r2SCAN+rVV10 predicts that Ba11Bi10 (space group I4/mmm) has a nearest neighbours (Bi–Bi) of 3.11 Å and a nearest neighbours (Ba–Bi) of 3.38 Å. G0W0 from r2SCAN predicts that AgTe (space group Fm-3m) has a lifetime of electrons at 2 eV by G0W0 of 17.7 fs, an inelastic mean free path of electrons at 2 eV by G0W0 of 19.4 nm, an inelastic mean free path of electrons at 5 eV by G0W0 of 3.1 nm, a lifetime of holes at 2 eV by G0W0 of 3.2 fs and an inelastic mean free path of holes at 2 eV by G0W0 of 2.5 nm. MS0 predicts that MgPd2Zn (space group Pm-3m) (remark: doubtful: the k-mesh, or the interpolation on it, may be too coarse) has a density of states within about 0.4 eV of the Fermi level of 0.335 states/eV per atom. r2SCAN predicts that CoInSn4 (space group C2/c) has a volume of 24 Å³ per atom. r2SCAN + spin-orbit coupling gives holes in Al2CTe (space group I-42d) (remark: The undoped crystal's own electrons and holes change the coefficient by 10 μV/K or more up to 10¹⁸ per cm³ at 900 K, and the second set's often at heavier doping and lower temperature too. Those values hang on the gap, and on giving electrons and holes the same relaxation time. r2SCAN usually makes a gap too narrow. HSE06 gives these bands a gap of 1.26 eV) a Seebeck coefficient at 600 K (doping 1e+18 per cm³) of 699 μV/K, a Seebeck coefficient at 600 K (doping 1e+19 per cm³) of 501 μV/K, a Seebeck coefficient at 600 K (doping 1e+20 per cm³) of 310 μV/K and a Seebeck coefficient at 600 K (doping 1e+21 per cm³) of 139 μV/K. r2SCAN predicts that CrRuRh6 (space group P4/mmm) has a net moment of 0.0 μB per atom. r2SCAN+U gives CrTiMoO6 (space group P4_2nm) a mean on site force constant (Cr) of 346 N/m, a mean on site force constant (Ti) of 269 N/m, a mean on site force constant (Mo) of 451 N/m and a mean on site force constant (O) of 222 N/m. r2SCAN predicts that Cr2TiO5 (space group C2/c) has a largest atomic moment of 2.31 μB, a magnetisation of 0.00 T and a lead of parallel spins over the best other order of -36 meV per magnetic atom. r2SCAN gives MoN (space group P63/mmc) a colour CIELAB (L*) of 82, a colour CIELAB (a*) of 3, a colour CIELAB (b*) of 24 and a colour CIELAB (C*) of 24. r2SCAN gives HoFe2B2 (space group I4/mmm) (remark: has imaginary modes) a most imaginary phonon frequency of -51 cm-1 and a highest phonon frequency of 563 cm-1. r2SCAN gives Ag4SnSb (space group P4/mmm) ((110) biaxial strain, ε = +1%) a lattice constant a of 3.775 Å, a lattice constant c of 8.630 Å, a density of 9.075 g/cm³, a mean distance to the nearest neighbour of 2.865 Å, a shortest distance from Sn to its first shell of neighbours of 2.855 Å and a longest distance from Sn to its first shell of neighbours of 3.060 Å. HSE06 predicts that CeMgPN (space group R-3m) has a computed least direct gap of 1.75 eV and a computed band gap with spin-orbit coupling of 1.71 eV. r2SCAN gives the LaGe/GaAs(110) contact an interface energy of -0.10 J/m². r2SCAN + spin-orbit coupling gives Y2MnGa3 (space group P63/mmc) an orbital moments (spins along c, Y) of -0.002 μB and an orbital moments (spins along a, Y) of -0.001 μB. PET-OMat-S (machine-learned potential) predicts that Ti2CoRuPt2Al2 (space group C222) (remark: doubtful: it relaxed to a cell whose proportions differ from the given one's by over 8%) has a shear modulus (Hill average) of 73.02 GPa, a Young's modulus (Hill average) of 194.0 GPa, a highest zone-centre vibration of the computed cell of 370.1 cm⁻¹, an energy of mixing from TiCoPtAl and TiRuPtAl in the I-4m2 structure of 4.321 meV/atom, a Poisson's ratio (Hill average) of 0.328 and a longitudinal speed of sound in a polycrystal of 5.300 km/s. r2SCAN gives Y2PtSi2 (space group P4/mbm) a unscreened plasma energy of free electrons of 1.80 eV, a least unscreened plasma energy over polarisations of 1.70 eV, a lowest plasmon of 14.99 eV, a sunlight absorbed by an opaque piece of 52 %, a daylight through a 10 nm film of 20 % and a width of hyperbolic range of 0.00 eV. r2SCAN predicts that YCuZnGe2 (space group I-4m2) has a volume of 18 Å³ per atom. r2SCAN predicts that Sr2AuN (space group R3m) has a field gradient Vzz (N) of 1.20 ×10²¹ V/m², a field gradient's asymmetry (N) of 0.00, a quadrupole coupling size (N) of 0.593 MHz and a highest NQR line (N) of 0.445 MHz. PBEsol gives BaAl2ZrO6 (space group P-3m1) a lowest optical phonon at the zone centre (negative if imaginary) of 72.50 cm⁻¹, a mean electronic relative permittivity of 4.232, a long-wavelength refractive index (mean over directions) of 2.057 and a birefringence (extraordinary less ordinary index) of 0.030. r2SCAN predicts that Zr4ZnAs (space group P4/mcc) has a mean Bader basin volume (Zr) of 19.2 Å³, a mean Bader basin volume (Zn) of 20.7 Å³ and a mean Bader basin volume (As) of 22.0 Å³. r2SCAN gives olivine-type NaTmGeO4 a rms displacement at 298 K (Na, a) of 0.119 Å, a rms displacement at 298 K (Na, b) of 0.106 Å, a rms displacement at 298 K (Na, c) of 0.098 Å, a rms displacement at 298 K (Tm, a) of 0.064 Å, a rms displacement at 298 K (Tm, b) of 0.068 Å and a rms displacement at 298 K (Tm, c) of 0.068 Å. r2SCAN with HSE06 band edges predicts that Cr on Ca's site in Ca4SiN4 (space group P21/c) (site 4e at 0.05 0.08 0.38) (remark: further charges may be stable) has a transition level above valence band (+1/0) of 1.49 eV and a transition level below conduction band (+1/0) of 0.97 eV. HSE12s gives WNi3Zn2(110) surface (space group P4/mmm) (7.5 Å thick layer) a density of states within about 0.2 eV of the Fermi level of 0.418 states/eV per atom. r2SCAN-L gives a neutral Ni vacancy in YNiB4 (space group I4/mmm) (24-atom cell) a density of states within about 0.4 eV of the Fermi level of 0.277 states/eV per atom.